First-principles data

Within r²SCAN and r²SCAN+rVV10, rhombohedral In7S10 in No. 155 (remark: signs depend on the cell's orientation) is found to have a Pockels coefficient (r41) of -1.38 pm/V and a Pockels coefficient (r11) of -0.44 pm/V.

Within DFT-r2SCAN, CdZn2S3 in Cc (remark: signs depend on the cell's orientation) is found to have a Pockels coefficient (r42) of 1.33 pm/V, a Pockels coefficient (r51) of 1.32 pm/V, a Pockels coefficient (r53) of -0.06 pm/V and a Pockels coefficient (r31) of 0.01 pm/V.

Within DFT-r2SCAN, orthorhombic barium zinc oxide (BaZnO2) in No. 33 (remark: signs depend on the cell's orientation) is found to have a Pockels coefficient (r33) of -8.02 pm/V, a Pockels coefficient (r23) of 3.47 pm/V, a Pockels coefficient (r13) of 3.42 pm/V, a Pockels coefficient (r51) of 3.22 pm/V and a Pockels coefficient (r42) of 2.47 pm/V.

TbInO3 in P63cm was studied in DFT-r2SCAN (remark: signs depend on the cell's orientation), where its Pockels coefficient (r33) equals -1.20 pm/V, its Pockels coefficient (r51) equals 0.73 pm/V and its Pockels coefficient (r13) equals 0.20 pm/V.